Ta3AsS6 in P6_3/mcm was studied in PBEsol, where its total magnetic moment per formula unit equals 0.00 μB.
Within vdW-DF3-opt2, Ti2Nb3Se6 in P63/mcm is found to have a total magnetic moment per formula unit of 0.00 μB.